Computed values

vdW-DF-cx run on AlB2-type magnesium diboride in P6/mmm, No. 191 finished: cell volume V = 28.86 Å³, number of atoms in the cell = 3
PET-OMat-S+D3(BJ) (machine-learned potential) run on half-Heusler NiPbTi finished: cell volume V = 212.7 Å³, number of formula units Z = 4, volume per atom = 17.73 Å³
DFT (PBEsol) run on NiAs-type BiRh finished: cell volume V = 84.80 Å³, number of atoms in the cell = 4, volume per atom = 21.20 Å³
PET-MAD-S 1.6 (machine-learned potential) run on B6Ta4V in Cmmm, No. 65 finished: cell volume V = 227.1 Å³, number of formula units Z = 2
DFT (r2SCAN) run on Co2Fe3 in I4/mmm, No. 139 finished: cell volume V = 114.9 Å³, number of atoms in the cell = 10, volume per atom = 11.49 Å³
hybrid DFT (HSE06) run on ErLuO8V2 in I-4, No. 82 finished: cell volume V (24 atoms) = 276.3 Å³
DFT (r2SCAN) run on CaCrS2 in P4/nmm, No. 129 finished: cell volume V (8 atoms) = 174.4 Å³
DFT (r2SCAN) run on GeO5S in C2/c, No. 15 finished: cell volume V (28 atoms) = 310.5 Å³